{"compound": "Pd5Ag", "space_group": "C2/m", "system": "-1% biaxial strain in the (001) plane", "method": "DFT-PBEsol", "electronic density of states near the Fermi level (within about 0.2 eV) [states/eV per atom]": 1.663, "strain energy [meV per atom]": 2.902, "average in-plane stress (tensile positive) [GPa]": -3.360}
{"compound": "Pb6S5", "space_group": "C2/m", "system": "+2% biaxial strain in the (001) plane, other dimensions held", "method": "mBEEF", "electronic density of states near the Fermi level (within about 0.4 eV) [states/eV per atom]": 0.133}